formula & symmetry & system & theory & remark & result \\
\hline
a-Al-Si-O-N (cation ratio Al:Si = 59:41, N/(N+O) = 0.24) & - & - & r²SCAN & a learned potential made the glass & ΔE_f -2.526 eV per atom \\
orthorhombic Gd-Ir-Cu compound Gd2Ir2Cu & Immm & gadolinium-155 Mössbauer spectra & r²SCAN & - & Gd IS (vs. SmPd3 source) 0.13 mm/s; Gd quadrupole coupling constant -5.86 mm/s; Gd-site V_zz -13.3 ×10²¹ V/m²; EFG asymmetry (Gd) 0.86 \\
tetragonal barium palladium germanide (BaPd2Ge2) & I4/mmm & - & r²SCAN & - & E_form -0.7 eV per atom \\
orthorhombic antiperovskite Sr3SiO & - & - & r2SCAN+rVV10 & - & percent expansion of the a axis for 1% volume expansion 0.38; percent change in lattice parameter b per 1% change in volume 0.34; percent change in lattice parameter c per 1% change in volume 0.29 \\
cubic barium bismuth ruthenium oxide (Ba2BiRuO6) & Fm-3m & - & r²SCAN & - & energy above the convex hull 0.0 meV atom⁻¹; cohesive energy of the solid 5.01 eV per atom; ρ 7.40 g/cm^3; SOC-corrected formation energy -1.991 eV per atom \\
Hf3Zr3N2 & R-3 & 2 + 2 superlattice & r²SCAN & - & ρ 9.799 g/cm^3; mean NN distance 2.238 Å; lattice constant a 5.606 Å; c-axis length 31.28 Å; average distance from Hf to its 2 nearest neighbors 2.228 Å; average distance from Zr to its 2 nearest neighbors 2.268 Å \\
rhombohedral strontium tin oxide (SrSnO3) & R-3c & holes & HSE06 + spin-orbit coupling & - & peak thermoelectric power factor per relaxation time at 300 K 23 ×10¹⁰ W/(m K² s); peak thermoelectric power factor per relaxation time at 600 K 48 ×10¹⁰ W/(m K² s); peak thermoelectric power factor per relaxation time at 900 K 59 ×10¹⁰ W/(m K² s) \\
monoclinic yttrium copper selenide (YCuSe2) & P2/m & Mg on the Y site (Mg_{Y}), Wyckoff position 1a at (0, 0, 0), chemical potentials most favourable to the defect & r2SCAN with HSE06 band edges & - & defect formation energy ΔH_D,q (q = 0, E_F = E_V) 1.13 eV; defect formation energy ΔH_D,q (q = -1, E_F = E_V) 1.16 eV \\
orthorhombic ordered Mg0.25Cd0.75Te & Amm2 & Mg vacancy (V_{Mg}) & HSE & further charges may be stable & (+2/0) charge transition level above the VBM 0.41 eV; (+2/0) charge transition level below the CBM 1.51 eV; (0/-2) charge transition level above the VBM 0.64 eV; (0/-2) charge transition level below the CBM 1.28 eV \\
Ag4TeO5 & I4/m & (101) surface & r²SCAN & - & valence band maximum below the vacuum level 5.7 eV \\
monoclinic Ru-Nb compound RuNb3 & P21/m & - & PET-OMat-S (machine-learned potential) & - & atomic volume 17 Å³ per atom \\
NiAs-type AlP & P63/mmc & at a pressure of 2 GPa & GGA-PBEsol & without LO-TO splitting & highest optical phonon frequency at Γ 444 cm⁻¹ \\